First-principles data

Formula & Space group & System & Method & Remark & Result & experiment \\
\hline
tetragonal MgFeF$_{6}$ & P4$_{2}$nm, No. 102 & - & r²SCAN+U & - & largest local moment 3.34 μB; FM stabilisation energy against the most favourable competing order -1.1 meV per magnetic atom & - \\
glauberite sodium calcium sulfate & - & - & r2SCAN & - & ρ$_{calc}$ 2.82 g/cm^3; signed distance to the hull of all other phases (positive above) 0 meV atom⁻¹; atomization energy per atom 4.69 eV atom⁻¹ & density 2.86 g/cm³ (glauberite) \\
β-strontium cyanamide & - & - & PBEsol & doubtful & average lattice thermal conductivity at 300 K 9.944 W m⁻¹ K⁻¹; lattice thermal conductivity perpendicular to the c axis at 300 K 9.505 W m⁻¹ K⁻¹; κ$_{L}$ along the c axis at 300 K 10.82 W m⁻¹ K⁻¹; average lattice thermal conductivity of the isotopically pure crystal at 300 K 9.981 W m⁻¹ K⁻¹ & - \\
monoclinic C$_{6}$P$_{2}$O$_{5}$ & C2, No. 5 & - & r2SCAN & - & volume per atom 12.7 Å³ per atom & - \\
monoclinic ordered K$_{0.25}$Na$_{0.75}$Si & Cc, No. 9 & - & r2SCAN & - & formation energy from the elements -0.07 eV atom⁻¹ & - \\
orthorhombic RbIF$_{2}$ & Pnnm, No. 58 & - & HSE06 & - & calculated energy band gap 4.03 eV & - \\
KF3 & R-3m & start: r²SCAN & G₀W₀@r²SCAN & - & lowest direct QP gap from one-shot GW starting from r2SCAN 6.90 eV; ΔE$_{g}$ (direct minus fundamental, G0W0 from r²SCAN) 0.06 eV & - \\
HfNbC2 & P4/mmm & - & PBEsol & - & elastic constant C$_{13}$ 117.6 GPa; elastic constant C$_{33}$ 624.0 GPa; elastic constant C$_{44}$ 181.3 GPa; unscreened plasma energy averaged over polarisation directions 6.084 eV; unscreened plasma energy in the basal plane 5.880 eV; Drude plasma energy ħω_p along the c axis 6.473 eV & - \\